Computed values

## indium gallium aluminum arsenide (InGaAlAs3) (space group Imm2)
PBEsol results
conventional cell volume: 293.5 Å³
number of atoms in the cell: 12

## CsRbBr5Cl (space group Pmn21)
r2SCAN+rVV10 results
cell volume V: 558.2 Å³
number of formula units Z: 2

## Pb2SiGeO6 (space group Fm-3m)
CAM-B3LYP results
cell volume: 430.1 Å³
number of formula units Z: 4

## lead platinum oxide (PbPtO4) (space group Cmmm)
optB86b-vdW results
volume of the unit cell (12 atoms): 154.8 Å³

## RbAgB2F8 (space group Amm2)
PBEsol results
volume of the conventional unit cell: 381.4 Å³
number of formula units Z: 2

## Mo-Cu compound MoCu (space group Pmma)
PET-OMAD-S (machine-learned potential) results
volume of the unit cell: 53.63 Å³
number of atoms in the cell: 4
volume per atom: 13.41 Å³

## Sn2P2Se6 (space group P2_1/c)
r2SCAN+D3 results
volume of the unit cell (20 atoms): 517.0 Å³
volume per atom: 25.85 Å³

## Ag-Au compound Ag7Au2 (space group I4/mmm)
PBEsol results
cell volume V (Z = 2): 300.2 Å³